{"formula": "ordered MgSe0.75S0.25", "sg": "Pmn21", "case": "N at the Se position (NSe), 4b (0.25 0.33 0.12), allowed μi giving the lowest defect E_form", "xc": "r²SCAN+rVV10 with HSE06 band edges", "formation energy with Fermi level at valence band top (charge 0) [eV]": 2.60, "formation energy with Fermi level at valence band top (charge -1) [eV]": 3.41}
{"formula": "KPO3 (potassium metaphosphate)", "sg": "P21/c", "case": "F at the O position (FO), lattice site 4e (0.27, 0.55, 0.03), growth environment where the defect forms most readily", "xc": "r²SCAN with HSE06 band edges", "formation energy with Fermi level at valence band top (charge +1) [eV]": -2.57, "formation energy with Fermi level at valence band top (charge 0) [eV]": 2.15, "formation energy with Fermi level at valence band top (charge -1) [eV]": 5.85}
{"formula": "BaMgO2", "sg": "Cmcm", "case": "Al at the Mg position (AlMg), growth conditions most conducive to defect formation", "xc": "r²SCAN with HSE06 band edges", "formation energy with Fermi level at valence band top (charge +1) [eV]": -3.56, "formation energy with Fermi level at valence band top (charge 0) [eV]": 1.09}
{"formula": "Ca5MgTe6", "sg": "C2/m", "case": "H at an interstitial site (H_{i}), growth conditions most conducive to defect formation", "xc": "r²SCAN+rVV10 with HSE06 band edges", "formation energy with Fermi level at valence band top (charge +1) [eV]": 1.04, "formation energy with Fermi level at valence band top (charge -1) [eV]": 3.19}